Computed values

When a (1 0 0) slab of chalcopyrite cadmium tin phosphide is calculated with r2SCAN, the surface energy γ is 0.72 J/m2.
We ran r2SCAN on a (1 0 1) slab of orthorhombic lead dioxide (Pnma, no. 62) (outermost layer O, subsurface Pb) and found that its surface energy γ is 0.52 J/m2.
When a (1 0 -1) slab of monoclinic Ca3Si2P4 (P2_1/c, no. 14) (outermost layer Si, subsurface SiP) is calculated with r2SCAN, the surface energy γ is 0.61 J/m2.
When a (0 0 1) slab of Ruddlesden-Popper Sr3Fe2O6 is calculated with r²SCAN+U, the surface energy γ is 0.75 J/m2.
When the (31-2) surface of ZnNi4O5 (C2/m) is calculated with r²SCAN+U, the surface energy γ is 1.07 J/m2.
We ran r2SCAN on the (103) surface of YbHCl (P4/nmm) (ending in YbCl over H) and found that its surface energy γ is 0.50 J/m2.
We ran r2SCAN on a (2 0 -1) slab of monoclinic Sr2Te7O16 (C2, no. 5) and found that its surface energy γ is 0.51 J/m2.
We ran PBEsol on a (0 0 1) slab of tetragonal Fe4Be3Si (I4/mcm, no. 140) and found that its surface energy γ is 2.66 J/m2.
We ran PBEsol on the (100) surface of Zr3GaO (Cmcm) (6.9 Å film) and found that its surface energy γ is 2.03 J/m2.
When a (10-11) slab of rhombohedral SrCu4As2 (R-3m, no. 166) is calculated with r2SCAN, the surface energy γ is 0.80 J/m2.
When a (1 1 0) slab of tetragonal La2O (P4/mmm, no. 123) (5.1 Å film) is calculated with BLYP (remark: doubtful: it includes the strain energy of another functional's geometry), the surface energy γ is 0.53 J/m2.
When a (1 -1 0) slab of triclinic ordered Ga0.5Al1.5Te3 (P1, no. 1) is calculated with r²SCAN+rVV10 (remark: may be polar), the surface energy γ is 0.50 J/m2.
When a (10-12) slab of hexagonal Sc5Si3 (P6_3/mcm, no. 193) is calculated with r2SCAN, the surface energy γ is 1.41 J/m2.
When a (2 2 1) slab of L12 TiCo3 is calculated with r2SCAN, the surface energy γ is 2.65 J/m2.
When a (11-20) slab of trigonal Co3AgCu2 (P3m1, no. 156) (6.4 Å film) is calculated with PBEsol, the surface energy γ is 1.90 J/m2.
When a (0 0 1) slab of triclinic Ni16Pt15AuGe7Si24B (P1, no. 1) (no spin) is calculated with r2SCAN, the surface energy γ is 0.95 J/m2.